[r2SCAN] Bi2CuPtO6 (space group P21/c, monoclinic): shear modulus μ = 37.0 GPa, Young's modulus = 95.9 GPa, transverse contraction ratio = 0.30, density = 9.81 g/cm³, bulk modulus under hydrostatic loading = 54.5 GPa, universal anisotropy index A^U = 3.5
[r2SCAN] Co2TiSi (space group Fm-3m): shear modulus μ = 117 GPa, Young's modulus = 298 GPa
[r2SCAN+rVV10] C6H4KN3O3S (space group P212121): shear modulus μ = 10.9 GPa, Young's modulus = 27.9 GPa, transverse contraction ratio = 0.28, density = 1.96 g/cm³, bulk modulus under hydrostatic loading = 20.7 GPa, universal anisotropy index A^U = 0.46
[r2SCAN+U+rVV10] CdCl2-type nickel iodide (space group R-3m, rhombohedral): shear modulus μ = 15.0 GPa, Young's modulus = 37.3 GPa, transverse contraction ratio = 0.24, density = 5.79 g/cm³, bulk modulus under hydrostatic loading = 20.5 GPa, universal anisotropy index A^U = 3.1 [experiment: density = 5.834 g/cm³ (CdCl2 type, 298 K), bulk modulus = 27.7 GPa (300 K, Birch-Murnaghan fit, high-pressure X-ray diffraction)]